First-principles data

AuC<sub>4</sub>Sc<sub>6</sub> (space group Cmcm); r²SCAN; Bader partial charge averaged over Sc sites: 1.69 e; Bader partial charge averaged over Au sites: -1.56 e; Bader partial charge averaged over C sites: -2.15 e